Computed values

Formula	Space group	Theory	Result
TiV2Cu	F-43m	PBEsol	unit-cell volume (16 atoms) 212.3 Å³; volume per atom 13.27 Å³
Al4PAs3	Pm	PBEsol	unit-cell volume 177.7 Å³; number of formula units Z 1
CsYS2	R-3m	vdW-DF2	unit-cell volume (hexagonal axes) 370.6 Å³; number of atoms in the cell 12
antiperovskite Mn3AlN	Pm-3m	PBEsol	unit-cell volume 52.12 Å³; number of formula units Z 1; volume per atom 10.42 Å³
hexagonal lithium peroxide	P63/mmc	PET-MAD-S 1.6+D3(BJ) (machine-learned potential)	unit-cell volume 61.43 Å³; number of atoms in the cell 8
Ga5Al3Sb2As6	Amm2	PET-OMAD-S (machine-learned potential)	unit-cell volume 773.1 Å³; number of atoms in the cell 32; volume per atom 24.16 Å³
BaInF6	P2/c	r2SCAN	unit-cell volume (Z = 2) 245.4 Å³
cubic Laves phase HfZn2	-	RPBE	unit-cell volume (24 atoms) 405.8 Å³; volume per atom 16.91 Å³
Mg4PdCu	I422	PET-OMat-S (machine-learned potential)	unit-cell volume (Z = 2) 223.5 Å³
MgAg5Sb	P4/mmm	r2SCAN	unit-cell volume (7 atoms) 139.1 Å³; volume per atom 19.87 Å³
Mg2SeI2	P-3m1	SCAN+rVV10	unit-cell volume (Z = 1) 141.3 Å³
VW3Cr4	P4/mmm	r2SCAN	unit-cell volume 107.4 Å³; number of formula units Z 1